Calculated properties

Calculations on IrCu2Al4 [Cmmm] with DFT-r2SCAN (remark: metallic, and in good metals electrons carry most of the heat) yield an electronic thermal conductivity by Wiedemann Franz at 300 K of 76 W/(m K), a bulk over shear modulus of 1.58, a longitudinal sound speed of 6.25 km/s, a transverse sound speed of 3.66 km/s, a mean sound speed of 4.05 km/s, a Debye temperature of 497 K and a minimum lattice thermal conductivity of 1.3 W/(m K).

With DFT-HSE06, we obtain for Cr(NH$_3$)$_4$(OH)Cl$_2$·2H$_2$O [No. 2] a computed band gap of 5.58 eV.

With DFT-r2SCAN, we obtain for Ca$_2$AuZn$_3$Ge$_4$ (calcium gold zinc germanide) [No. 115] a permittivity at 633 nm (ε1) of 2.0 and a permittivity at 633 nm (ε2) of 20.

Calculations on Mg$_2$Zn$_5$O$_7$ (magnesium zinc oxide) [No. 160] with DFT-PBEsol yield an elastic Debye temperature of 427.8 K.

Calculations on interstitial Se (Se$_{i}$) in chalcopyrite CuGaSe$_2$ with r2SCAN with HSE06 band edges yield a transition level above valence band (+1/0) of 0.30 eV and a transition level below conduction band (+1/0) of 1.05 eV.

With r2SCAN+SOC, we obtain for the Fe-Rh-Pt compound Fe$_6$Rh$_5$Pt [No. 10] a spin magnetisation of 1.83 T.

With r2SCAN+rVV10, we obtain for CH$_7$N$_7$O$_4$ [No. 2] an electron mass (at 7° from [110]) of 2.0 m_e and an electron mass (at 6° from [1−10]) of 20 m_e.

Calculations on CuZrTiO5 [P212121] with DFT-r2SCAN yield a vibrational free energy (50 K) of 68 meV/atom, a vibrational free energy (100 K) of 67 meV/atom, a vibrational free energy (200 K) of 59 meV/atom, a vibrational free energy (298 K) of 44 meV/atom, a vibrational free energy (600 K) of -39 meV/atom and a vibrational free energy (1000 K) of -204 meV/atom.

Calculations on CaLaAgFeO$_6$ [No. 7] with r2SCAN+U yield a distance to the next valence band of its spin of 0.00 eV.

Calculations on CdBr$_2$ (cadmium bromide) [No. 166] with DFT-HSE06 yield a computed band gap of 4.06 eV.

Calculations on calcite-type VBO$_3$ (temperature: 300, grain: 50, mass of: O, mass: 64.0) with Boltzmann equation in the hybrid HSE06, with O's mass set to 64 (remark: without scattering by spins) yield a mean lattice thermal conductivity at 300 K by the Boltzmann equation in HSE06, with one element's mass changed of 19.54 W/(m K), a lattice thermal conductivity in its best direction at 300 K by the Boltzmann equation in HSE06, with one element's mass changed of 19.64 W/(m K), a lattice thermal conductivity in its worst direction at 300 K by the Boltzmann equation in HSE06, with one element's mass changed of 19.35 W/(m K), a ratio of the best direction's lattice thermal conductivity to the worst's at 300 K by the Boltzmann equation in HSE06, with one element's mass changed of 1.02, a mean lattice thermal conductivity with one isotope of each element at 300 K by the Boltzmann equation in HSE06, with one element's mass changed of 19.93 W/(m K) and a lattice thermal conductivity along a at 300 K by the Boltzmann equation in HSE06, with one element's mass changed of 19.64 W/(m K).

With r2SCAN+rVV10, we obtain for AgGaGe$_2$As$_4$ [No. 82] a bulk modulus of 69 GPa.

Calculations on Eu$_2$TiSbO$_7$ [No. 46] with DFT-r2SCAN yield a resistivity times mean free path along worst axis of 238 ×10⁻¹⁶ Ω m² and a spin polarisation of current of 100 %.

With r2SCAN+rVV10, we obtain for a Pm$\bar{3}$m TbMg (111)/Fm$\bar{3}$m hafnium oxide (111) junction, coincidence cell 2 (remark: this method failed a lab check: work of separation) a work of separation of 1.18 J/m².

With r2SCAN+SOC, we obtain for Ca$_3$Ge$_2$P$_4$ [No. 14] (remark: The undoped crystal's own electrons and holes change the coefficient by 10 μV/K or more up to 10¹⁸ per cm³ at 900 K, and the second set's often at heavier doping and lower temperature too. Those values hang on the gap, and on giving electrons and holes the same relaxation time. r2SCAN usually makes a gap too narrow. HSE06 gives these bands a gap of 1.37 eV) a undoped Seebeck coefficient (best conducting, 600 K) of -353 μV/K, a undoped Seebeck coefficient (best conducting, 900 K) of -345 μV/K, a undoped Seebeck coefficient (second, 600 K) of -265 μV/K, a undoped Seebeck coefficient (second, 900 K) of -156 μV/K, a undoped Seebeck coefficient (third, 600 K) of 442 μV/K and a undoped Seebeck coefficient (third, 900 K) of 211 μV/K.

Calculations on Y2Pd5Zn2In [P4/mbm] with DFT-r2SCAN yield an electrons per atom (filled shells, Y 4d) of 2.0, a band centre from the Fermi level (filled shells, Y 4d) of -3.03 eV, an electrons per atom (filled shells, Pd 4d) of 9.4, a band centre from the Fermi level (filled shells, Pd 4d) of -3.41 eV, an electrons per atom (filled shells, Zn 3d) of 9.9 and a band centre from the Fermi level (filled shells, Zn 3d) of -7.82 eV.

Calculations on FrSb(AsO$_4$)$_2$ [No. 147] with DFT-r2SCAN yield an electrons per atom (filled shells, Sb 5s) of 0.7, a band centre from the valence band top (filled shells, Sb 5s) of -9.13 eV, an electrons per atom (filled shells, Sb 5p) of 1.1, a band centre from the valence band top (filled shells, Sb 5p) of -5.80 eV, an electrons per atom (filled shells, As 4s) of 0.5 and a band centre from the valence band top (filled shells, As 4s) of -8.49 eV.

Calculations on Hf$_2$ZrSn$_2$S$_{10}$ (hafnium zirconium tin sulfide) [No. 164] with r2SCAN+D3(BJ) yield a hole mass (harmonic mean over directions) of 1.113 m_e.

With BEEF-vdW, we obtain for SrMo$_2$Si$_2$C [No. 123] a volume of 16.7 Å³ per atom.

Calculations on Cs$_2$Li$_2$GeS$_4$ [No. 2] with r2SCAN+rVV10 yield a hole mass (along a) of 1.1 m_e and a hole mass (at 10° from [01−1]) of 14 m_e.

With DFT-r2SCAN, we obtain for the Sr-Mg compound Sr$_5$Mg$_3$ [No. 123] a mean Bader charge (Sr) of 0.96 e and a mean Bader charge (Mg) of -1.59 e.

With vdW-DF-C09, we obtain for a neutral W monovacancy (V$_{W}$) (site 2 of 2) in W-Ir-Rh compound WIr$_2$Rh [No. 38] (32-atom cell, from the pure elements) (remark: doubtful: it includes the strain energy of another functional's geometry) a formation energy of 3.35 eV.

Calculations on the Ti-Rh-Cu compound Ti$_3$Rh$_2$Cu [No. 123] with DFT-r2SCAN yield a nearest neighbours (Ti–Cu) of 2.65 Å and a nearest neighbours (Ti–Rh) of 2.65 Å.

With r2SCAN+rVV10, we obtain for the Ba-Rh-Cu compound Ba$_2$RhCu [No. 160] a shear modulus of 6.4 GPa, a Young's modulus of 17.5 GPa, a Poisson ratio of 0.37, a density of 5.31 g/cm³, a hydrostatic bulk modulus of 19.6 GPa and a universal anisotropy index of 18.